formula & symmetry & system & functional & result \\
\hline
orthorhombic Ba3CaSi2 (barium calcium silicide) & Ibam & - & DFT (r2SCAN) & distance to the next valence band 0.01 eV \\
tetragonal Ca2Au3As4 (calcium gold arsenide) & P4mm & - & LAK & density of states within about 0.2 eV of the Fermi level 0.406 states/eV per atom \\
delafossite AgFeO2 & R-3m & - & r2SCAN+U & bulk modulus 149 GPa \\
cubic LiNi2Si (lithium nickel silicide) & Fm-3m & - & hybrid DFT (HSE06) & computed band gap 0.00 eV \\
tetragonal Ni3InTe2 (nickel indium telluride) & I4/mmm & - & DFT (r2SCAN) & mean Bader basin volume (Ni) 13.7 Å³; mean Bader basin volume (In) 22.5 Å³; mean Bader basin volume (Te) 26.7 Å³ \\
cubic MgCo6GaC2 (magnesium cobalt gallium carbide) & Fm-3m & without spin polarization & WC & density of states within about 0.2 eV of the Fermi level 0.817 states/eV per atom \\
monoclinic F5O3V4 & Cm & - & r2SCAN+U & energy above hull 39 meV/atom; density 4.25 g/cm³ \\
trigonal CaCd2P2 (calcium cadmium phosphide) & P-3m1 & - & DFT (r2SCAN) & gap slope with pressure 55.8 meV/GPa; computed gap slope with log volume -3.44 eV; computed least direct gap slope with log volume -3.44 eV; hydrostatic bulk modulus 61.7 GPa \\